DFT results

intermetallic TiV$_{2}$Ga$_{4}$ [#139] / SevenNet-l3i5 (machine-learned potential) / volume of the conventional unit cell (14 atoms) 211.1 Å³
potassium aluminum telluride KAlTe$_{2}$ [#140] / PBE+D3(BJ) / volume of the conventional unit cell 497.1 Å³ / number of formula units Z 4
Cs3TeO4H [P-43m] / AM05 / volume of the conventional unit cell 248.5 Å³ / number of formula units Z 1
Sc29Ta8Ag43 [I-42m] / r²SCAN / volume of the conventional unit cell (640 atoms) 12220 Å³
indium gallium arsenide In$_{2}$GaAs$_{3}$ [#119] / PET-OMAD-S (machine-learned potential) / volume of the conventional unit cell (Z = 2) 316.2 Å³
Ni2PtAuBi6 [Pm] / SG4 / volume of the conventional unit cell (Z = 1) 231.9 Å³
Al16Si8Se7S [I-4] / r2SCANh / volume of the conventional unit cell (64 atoms) 1478 Å³ / volume per atom 23.10 Å³
zinc blende indium(III) phosphide [#216] / MS2 / volume of the conventional unit cell 206.0 Å³ / number of atoms in the cell 8 / volume per atom 25.74 Å³
rhombohedral KTi₄CO₄ [No. 166] / r²SCAN / volume of the conventional unit cell (hexagonal axes) 330.3 Å³ / number of atoms in the cell 30
strontium yttrium hydride Sr$_{2}$YH$_{7}$ [#71] / rev-vdW-DF2 / volume of the conventional unit cell 256.6 Å³ / number of atoms in the cell 20
lutetium bismuth fluoride LuBiF$_{6}$ [#174] / r²SCAN / volume of the conventional unit cell 110.9 Å³ / number of formula units Z 1 / volume per atom 13.86 Å³
intermetallic CoPt$_{2}$Pd [#123] / PET-OMat-S (machine-learned potential) / volume of the conventional unit cell (Z = 1) 57.76 Å³
HgO$_{2}$ (mercury peroxide) [#12] / r2SCAN+rVV10 / volume of the conventional unit cell (Z = 2) 85.44 Å³
Na3LuTiO5 [C2/m] / HSE06 / volume of the conventional unit cell (Z = 4) 475.2 Å³ / volume per atom 11.88 Å³
PtHg [R-3m] / r2SCAN+rVV10 / volume of the conventional unit cell (hexagonal axes) 213.6 Å³ / number of formula units Z 6
intermetallic Ni$_{6}$Au$_{2}$SnPb$_{11}$ [#6] / PET-OMat-S (machine-learned potential) / volume of the conventional unit cell (Z = 1) 462.3 Å³